Simulation summary

Formula & Space group & Functional & Result \\
\hline
Ag$_{4}$CuLa$_{5}$ & P4/mmm & r2SCAN & unscreened Drude plasma energy 4.53 eV; unscreened plasma energy (minimum over polarisation directions) 3.84 eV; lowest bulk plasmon energy 10.76 eV; plasmonic figure of merit −ε′/ε″ at 633 nm 0.27; solar absorptance of an opaque sample 41 %; visible transmittance T$_{vis}$ at a film thickness of 10 nm 33 % \\
SrSb$_{2}$Te$_{4}$ & R-3m & HSE06 & calculated lowest direct bandgap 0.79 eV \\
C2H12F5N6Sb & C2/m & HSE06 & calculated lowest direct bandgap 6.41 eV; calculated SOC-corrected band gap 6.27 eV; calculated smallest direct gap including spin–orbit coupling (SOC) 6.40 eV \\
LiPt4PdSb & P4/mmm & TM & E$_{form}$ -0.3 eV per atom \\
C$_{14}$H$_{10}$Cl$_{2}$Cu$_{2}$N$_{4}$ & P2$_{1}$/c & r2SCAN+rVV10 & Cl NQCC (absolute value) 11.9 MHz; highest ν$_{NQR}$(Cl) 6.17 MHz \\
film of Cd(0001) on diamond-type C(001) & - & r2SCAN+rVV10 with HSE06 band edges & Φ$_{Bn}$ 4.25 eV \\
Mg7Be16N15 & C2/m & SCAN & E$_{form}$ -1.2 eV per atom \\
Hf3SnC & Cmcm & r2SCAN & average volume per atom 18 Å³/atom \\